Crystal, Symmetry, Theory, Result
half-Heusler NiTiGe, "F-43m, #216", PET-OMAD-S (machine-learned potential), shear modulus (Hill average) 82.63 GPa; Young's modulus (Hill average) 209.2 GPa; elastic constant C11 249.9 GPa; elastic constant C12 98.47 GPa; elastic constant C44 87.61 GPa; Poisson's ratio (Hill average) 0.266
Ca6Ge2Se3S5, "Pm, #6", HSE, formation energy -1.75 eV/atom